MgRh4Al3 in P4/mmm by DFT (r2SCAN) → 11 component of the elastic stiffness tensor in Voigt notation 346 GPa, 12 component of the elastic stiffness tensor in Voigt notation 119 GPa, 13 component of the elastic stiffness tensor in Voigt notation 115 GPa, 33 component of the elastic stiffness tensor in Voigt notation 338 GPa, 44 component of the elastic stiffness tensor in Voigt notation 114 GPa, 66 component of the elastic stiffness tensor in Voigt notation 116 GPa
GaInCuAgSe₄ in I4̄, zinc atom occupying an indium lattice site (Zn_In), on 1 of 4 sublattice sites by DFT (PBEsol) → substitution energy 0.24 eV
a-(HfO₂)₀.₇₄₉(Al₂O₃)₀.₁₇(ZrO₂)₀.₀₈₂ by r2SCAN+rVV10 (remark: a learned potential made the glass) → harmonic phonon specific heat at 500 K 0.395 J/(g K), harmonic phonon specific heat at 600 K 0.410 J/(g K)
W3Mn3C in Fd-3m by DFT (r2SCAN) → total magnetic moment per atom 0.44 μB/atom
Zr3O in R-3c, at 600 K by DFT (r2SCAN) → median mean free path of heat carriers 19 nm, median heat-carrier speed 2.6 km/s, median relaxation time of heat-carrying phonons 7.9 ps
Al₅Ag in P2/m by EAM (force field) → Hill shear modulus 27.10 GPa, Young's modulus E in the Hill approximation 73.95 GPa, Hill-averaged Poisson ratio 0.364, polycrystalline longitudinal sound velocity 5.608 km/s, shear sound speed (polycrystalline) 2.591 km/s, Debye temperature derived from elastic moduli 340.4 K
Mg14HfSn in Amm2 by DFT (r2SCAN) → electronic DOS at the Fermi energy 0.43 per eV per atom
NaSnBF₆ in P1 by DFT (r2SCAN) → effective mass of holes at 6° to the a-axis 1.8 m_e, effective mass of holes at 9° to the b-axis 3.1 m_e